Computed values

WAsBi [Pmn2₁, No. 31] by DFT (PBE) -> unit cell volume 137.4 Å³, number of formula units Z 2
K4SeS3 [P3m1] by r2SCAN+D3(BJ) -> unit cell volume 239.6 Å³, number of formula units Z 1
PbGe₉ [C2, No. 5] by PET-OMAD-S (machine-learned potential) -> unit cell volume 393.9 Å³, number of atoms in the cell 20
PbRe2O6 [P-31m] by SOGGA (remark: doubtful) -> unit cell volume 125.5 Å³, number of formula units Z 1, volume per atom 13.94 Å³
Ti₄TaSi₅ [P4/mmm, No. 123] by DFT (PBEsol) -> unit cell volume 143.5 Å³, number of formula units Z 1, volume per atom 14.35 Å³
AuBiO₂ [P3m1, No. 156] by DFT (PBE) -> unit cell volume (4 atoms) 75.35 Å³, volume per atom 18.84 Å³
nitrogen trichloride [Cmc2₁, No. 36] by r2SCAN+D4 -> unit cell volume 386.6 Å³, number of formula units Z 4
NaMn2N2 [I4/mmm] by DFT (r2SCAN) -> unit cell volume 135.9 Å³, number of formula units Z 2, volume per atom 13.59 Å³
ordered Al₀.₂In₀.₈P₀.₄Sb₀.₆ [Cm, No. 8] by DFT (PBEsol) -> unit cell volume (20 atoms) 588.5 Å³
HfZrAg [Immm] by PET-MAD-S 1.6 (machine-learned potential) -> unit cell volume 501.2 Å³, number of atoms in the cell 24
Ba5Si [P4/mmm] by DFT (r2SCAN) -> unit cell volume (Z = 1) 320.3 Å³
Pd8TeS [P-4] by rev-vdW-DF2 -> unit cell volume (10 atoms) 160.1 Å³, volume per atom 16.01 Å³
La₆GeP₂S₃ [C2/m, No. 12] by r2SCAN+rVV10 -> unit cell volume 649.2 Å³, number of formula units Z 2
B2 TiRu [Pm3̄m, No. 221] by rev-vdW-DF2 -> unit cell volume (2 atoms) 28.72 Å³
MgAs₂O₄ [C2/m, No. 12] by DFT (r2SCAN) (remark: doubtful: two programs disagree under PBEsol) -> unit cell volume 210.6 Å³, number of formula units Z 2
PdSn [P2₁/m, No. 11] by PET-OMat-S (machine-learned potential) -> unit cell volume (4 atoms) 77.97 Å³, volume per atom 19.49 Å³
AuHg [Pm3̄m, No. 221] by DFT (r2SCAN) -> unit cell volume (2 atoms) 39.26 Å³
CsMnI3 [Pm-3m] by r2SCAN+rVV10 -> unit cell volume 191.6 Å³, number of atoms in the cell 5
TaVC₂ [R3̄m, No. 166] by DFT (r2SCAN) -> unit cell volume (hexagonal axes) 121.6 Å³, number of formula units Z 3
n = 2 Ruddlesden–Popper Sr₃Ti₂O₇ by rigid-ion Morse (force field) -> unit cell volume 315.0 Å³, number of formula units Z 2
MgCd3O4 [Amm2] by SCAN -> unit cell volume 251.8 Å³, number of formula units Z 2
Sr₃CoO₅ [P6₃mc, No. 186] by r2SCAN+U -> unit cell volume (Z = 2) 300.2 Å³, volume per atom 16.68 Å³
ordered SrZr₀.₅Ti₀.₅O₃ [Fm3̄m, No. 225] by rigid-ion Morse (force field) -> unit cell volume 525.8 Å³, number of atoms in the cell 40
Nb3VO8 [Pmmm] by MACE-MPA-0 (machine-learned potential) -> unit cell volume 144.1 Å³, number of formula units Z 1, volume per atom 12.01 Å³
ZrSe [P63/mmc] by revPBE -> unit cell volume (4 atoms) 81.38 Å³
FePdNi [P6̄m2, No. 187] by MACE-MPA-0 (machine-learned potential) -> unit cell volume (Z = 1) 39.39 Å³
K2WO4 [I-42m] by DFT (PBEsol) -> unit cell volume (Z = 2) 356.2 Å³, volume per atom 25.45 Å³
ordered K₀.₅Na₀.₅Pt₂Al₄ [P3m1, No. 156] by DFT (r2SCAN) -> unit cell volume (14 atoms) 299.6 Å³
Ga₃P₂As [C222, No. 21] by DFT (PBEsol) -> unit cell volume 513.2 Å³, number of atoms in the cell 24
PbBiOF3 [Pmm2] by r2SCAN+rVV10 -> unit cell volume 95.64 Å³, number of atoms in the cell 6, volume per atom 15.94 Å³
TaTi₃S₄Se₄ [P3m1, No. 156] by HSE06+D3(BJ) -> unit cell volume 233.3 Å³, number of formula units Z 1
osmium diselenide [Pa3̄, No. 205] by DFT (PBEsol) -> unit cell volume 208.6 Å³, number of atoms in the cell 12